rhombohedral ordered Cd0.5Zn0.5Te (R3m)
functional: MS1
cell volume (hexagonal axes, 12 atoms): 380.9 Å³

hexagonal Al2CuAg (P-6m2)
functional: EAM (force field)
remark: doubtful: it relaxed to a cell whose proportions differ from the given one's by over 8%
cell volume (4 atoms): 62.43 Å³
volume per atom: 15.61 Å³

B1 ScP
functional: PET-OMAD-S (machine-learned potential)
cell volume (Z = 4): 144.4 Å³
volume per atom: 18.05 Å³

defect chalcopyrite HgGa2S4 (I-4)
functional: r2SCAN
cell volume: 320.3 Å³
number of formula units Z: 2

cubic RuCrTa2 (Fm-3m)
functional: r2SCAN
cell volume (16 atoms): 243.0 Å³

trigonal ZnHgSe2 (P3m1)
functional: PET-OMAD-S (machine-learned potential)
cell volume: 203.8 Å³
number of formula units Z: 2
volume per atom: 25.48 Å³

rhombohedral TaMoCSi (R3m)
functional: r2SCAN
cell volume (hexagonal axes, Z = 3): 162.7 Å³

arsenolite (As4O6)
functional: r2SCAN+rVV10
cell volume (80 atoms): 1304 Å³

rhombohedral Sb6O8S (R-3)
functional: SevenNet-0 (machine-learned potential)
cell volume (hexagonal axes): 835.0 Å³
number of formula units Z: 3

Sn9Si7 (Pm)
functional: WC
cell volume (16 atoms): 451.6 Å³

orthorhombic Se (C2221)
functional: r2SCAN+D3(BJ)
cell volume: 234.9 Å³
number of atoms in the cell: 8

rhombohedral Sn3S4Se2 (R3)
functional: MACE-MPA-0+D3(BJ) (machine-learned potential)
cell volume (hexagonal axes): 629.2 Å³
number of formula units Z: 3

orthorhombic PdNa2P2 (Cmcm)
functional: r2SCAN+rVV10
cell volume (20 atoms): 417.0 Å³

monoclinic Cs2FrI2Br (Cm)
functional: r2SCAN
cell volume: 1358 Å³
number of atoms in the cell: 24

tetragonal Mg2K3F7 (I4/mmm)
functional: r2SCAN
cell volume: 332.2 Å³
number of atoms in the cell: 24

hexagonal MnZr3Sc3Te2 (P-62m)
functional: r2SCAN
cell volume: 194.9 Å³
number of formula units Z: 1

SrCaAg2 (Fm-3m)
functional: PBEsol
cell volume: 421.2 Å³
number of atoms in the cell: 16

tetragonal TaPbNO2 (P4/mmm)
functional: CHGNet 0.3.0 (machine-learned potential)
cell volume: 68.01 Å³
number of atoms in the cell: 5

rhombohedral Cu2PdMg4 (R-3m)
functional: PET-OMat-S (machine-learned potential)
cell volume (hexagonal axes): 368.5 Å³
number of atoms in the cell: 21

Nb4Te7S (P3m1)
functional: rev-vdW-DF2
cell volume (12 atoms): 302.8 Å³

Na2HgBr2I2 (P1)
functional: PET-OMat-S (machine-learned potential)
cell volume: 299.4 Å³
number of atoms in the cell: 7
volume per atom: 42.77 Å³

SrLaScSnO6 (R3)
functional: r2SCAN
cell volume (hexagonal axes): 401.8 Å³
number of atoms in the cell: 30
volume per atom: 13.39 Å³

19H-SiC (P3m1)
functional: MACE-MPA-0 (machine-learned potential)
cell volume: 401.8 Å³
number of atoms in the cell: 38

monoclinic NiCoMn2 (P2/m)
functional: SevenNet-0 (machine-learned potential)
cell volume: 42.60 Å³
number of formula units Z: 1
volume per atom: 10.65 Å³